compound	space group	functional	result
NbPtIr4 intermetallic	F-43m	r²SCAN	unit cell volume 377.1 Å³; number of formula units Z 4
ordered In0.5Ga0.5AlO3	Cm	PBEsol	unit cell volume (20 atoms) 216.5 Å³
PbSeTeZn	R3m	SevenNet-l3i5+D3(BJ) (machine-learned potential)	unit cell volume (hexagonal axes, 24 atoms) 797.7 Å³; volume per atom 33.24 Å³
BMg2NbO6	Pnma	r²SCAN	unit cell volume (Z = 4) 396.8 Å³
pyrite-type Bi2Pt	Pa-3	PET-OMat-S (machine-learned potential)	unit cell volume (12 atoms) 319.7 Å³; volume per atom 26.64 Å³
barium cobalt fluoride (BaCoF6)	R-3m	HSE06	unit cell volume (hexagonal axes) 343.1 Å³; number of formula units Z 3
LaAgIn2	R3m	PET-OMAD-S (machine-learned potential)	unit cell volume (hexagonal axes) 291.3 Å³; number of atoms in the cell 12; volume per atom 24.27 Å³
CaHfO6PbZr	F-43m	r²SCAN	unit cell volume (Z = 4) 558.3 Å³
cesium rubidium iridium sulfide (CsRb2Ir3S6)	Cm	MS-B86bl	unit cell volume 528.3 Å³; number of formula units Z 2; volume per atom 22.01 Å³
CrSeTe	P3m1	r2SCAN+rVV10	unit cell volume (3 atoms) 69.81 Å³
indium gallium aluminum phosphide (InGa2AlP4)	C2/m	r²SCAN	unit cell volume 284.6 Å³; number of formula units Z 2
AgInSeSnTe3	P1	WC	unit cell volume (Z = 1) 224.0 Å³
ordered BaSn0.5Ge0.5	Amm2	LDA	unit cell volume 271.2 Å³; number of atoms in the cell 8
MgV2O5	Cmcm	r2SCAN+U+rVV10	unit cell volume 400.3 Å³; number of formula units Z 4
Co3RuSi8	Pm-3m	PBEsol	unit cell volume 158.0 Å³; number of atoms in the cell 12
NaCdBi intermetallic	F-43m	MACE-MPA-0 (machine-learned potential)	unit cell volume 371.9 Å³; number of atoms in the cell 12